Computed values

Crystal & Space group & Theory & Result \\
\hline
As2 La1 Pt2 Sr1 & No. 164 & r²SCAN & volume of the unit cell 138.8 Å³; number of formula units Z 1 \\
alpha-Co & No. 194 & EAM (force field) & volume of the unit cell 22.29 Å³; number of atoms in the cell 2 \\